{"formula": "SrScHfPt2", "sg": "I-4m2", "xc": "DFT (r2SCAN)", "conventional cell volume [Å³]": 233.2, "number of formula units Z": 2}
{"formula": "WTiN2", "sg": "P-3m1", "xc": "DFT-PBEsol", "conventional cell volume (Z = 1) [Å³]": 38.75, "volume per atom [Å³]": 9.688}